DFT results

- In₅Sn₃ (space group Cmcm, #63): r²SCAN energy of formation 0.0 eV/atom
- LaI3 (space group P63/mmc): HSE06+D3 volume 47 Å³/atom
- K₃ZnPH₂ (space group Cm, #8): r2SCANh computed band gap 1.9 eV
- Sr2AuH3 (space group P-3m1): HSE06 volume 18 Å³/atom